{"compound": "glassy Ge0.34Te0.34As0.32", "method": "r²SCAN+rVV10", "remark": "a learned potential made the glass; this method failed its lab check; its conductivities tend to be low", "Allen-Feldman thermal conductivity (100 K) [W/(m K)]": 0.142, "Allen-Feldman thermal conductivity (150 K) [W/(m K)]": 0.150, "Allen-Feldman thermal conductivity (200 K) [W/(m K)]": 0.153, "Allen-Feldman thermal conductivity (250 K) [W/(m K)]": 0.155, "Allen-Feldman thermal conductivity (400 K) [W/(m K)]": 0.157, "Allen-Feldman thermal conductivity (500 K) [W/(m K)]": 0.157}
{"compound": "amorphous Si53Ca47 oxynitride with 37% N", "method": "r²SCAN+rVV10", "remark": "a learned potential made the glass; this method failed its lab check; its conductivities tend to be low", "Allen-Feldman thermal conductivity (100 K) [W/(m K)]": 0.476, "Allen-Feldman thermal conductivity (150 K) [W/(m K)]": 0.659, "Allen-Feldman thermal conductivity (200 K) [W/(m K)]": 0.780, "Allen-Feldman thermal conductivity (250 K) [W/(m K)]": 0.863, "Allen-Feldman thermal conductivity (400 K) [W/(m K)]": 1.00, "Allen-Feldman thermal conductivity (500 K) [W/(m K)]": 1.05}
{"compound": "glassy Hf0.35Ti0.35Zr0.3Ox", "method": "r²SCAN+rVV10", "remark": "a learned potential made the glass; this method failed its lab check; its conductivities tend to be low", "Allen-Feldman thermal conductivity (600 K) [W/(m K)]": 1.10}
{"compound": "glassy As0.45Se0.4In0.15", "method": "r²SCAN+rVV10", "remark": "a learned potential made the glass; this method failed its lab check; its conductivities tend to be low", "Allen-Feldman thermal conductivity (600 K) [W/(m K)]": 0.166}
{"compound": "glassy Nb0.58Si0.42O2.29", "method": "r²SCAN+rVV10", "remark": "a learned potential made the glass; the cells have voids; this method failed its lab check; its conductivities tend to be low", "Allen-Feldman thermal conductivity (100 K) [W/(m K)]": 0.371, "Allen-Feldman thermal conductivity (150 K) [W/(m K)]": 0.495, "Allen-Feldman thermal conductivity (200 K) [W/(m K)]": 0.581, "Allen-Feldman thermal conductivity (250 K) [W/(m K)]": 0.645, "Allen-Feldman thermal conductivity (400 K) [W/(m K)]": 0.760, "Allen-Feldman thermal conductivity (500 K) [W/(m K)]": 0.801}